Computed values

formula & space group & system & theory & result \\
\hline
Ba3MgO & Pm-3m, #221 & - & DFT-LDA & lowest q = 0 optical phonon frequency ν_opt (minus sign if imaginary) 42.44 cm⁻¹ \\
L12 TiPd3 & - & +3% strain along the [111] axis, no transverse cell relaxation & HSE & lowest q = 0 optical phonon frequency ν_opt (minus sign if imaginary) 87.64 cm⁻¹ \\
PbSnTeSe & P21/m, #11 & applied [100]–[010] shear of +3.6% & GGA-PBEsol & lowest q = 0 optical phonon frequency ν_opt (minus sign if imaginary) 20.18 cm⁻¹ \\
KY2BiO6 & R3 & at 8 GPa & r2SCAN+D3(BJ) & lowest q = 0 optical phonon frequency ν_opt (minus sign if imaginary) 115.0 cm⁻¹; mean electronic dielectric constant ε∞ 3.964; long-wavelength refractive index n∞ averaged over polarisation directions 1.991; optical anisotropy Δn (ne − no) -0.067 \\
CdPb4Se3Te2 & Cm & - & MACE-MPA-0 (machine-learned potential) & lowest q = 0 optical phonon frequency ν_opt (minus sign if imaginary) 16.89 cm⁻¹ \\
ordered ScSi1.5Ge0.5 & R-3m, #166 & - & HISS & lowest q = 0 optical phonon frequency ν_opt (minus sign if imaginary) 82.88 cm⁻¹ \\
Al3B2As5 & Imm2, #44 & (100) plane strained biaxially by -3% & PET-MAD-S 1.6+D3(BJ) (machine-learned potential) & lowest q = 0 optical phonon frequency ν_opt (minus sign if imaginary) 82.41 cm⁻¹ \\
Ti2Rh2Co3Ni & Fmmm, #69 & ε_[001] = +2.4%, uniaxial & r²SCAN & lowest q = 0 optical phonon frequency ν_opt (minus sign if imaginary) 101.2 cm⁻¹ \\
ordered Si0.5Ge0.125Sn0.375 & R3m, #160 & (0001) plane strained biaxially by +2% & GGA-PBEsol & lowest q = 0 optical phonon frequency ν_opt (minus sign if imaginary) 34.87 cm⁻¹ \\
NaAlH4 & Cmcm & - & PET-MAD-S 1.6+D3(BJ) (machine-learned potential) & lowest q = 0 optical phonon frequency ν_opt (minus sign if imaginary) 46.24 cm⁻¹ \\
Mg2Cd2HgTe5 & R3m & at 3 GPa & GGA-PBEsol & lowest q = 0 optical phonon frequency ν_opt (minus sign if imaginary) 14.60 cm⁻¹ \\
Zr3AuN & Pm-3m, #221 & - & HSE & lowest q = 0 optical phonon frequency ν_opt (minus sign if imaginary) 86.16 cm⁻¹ \\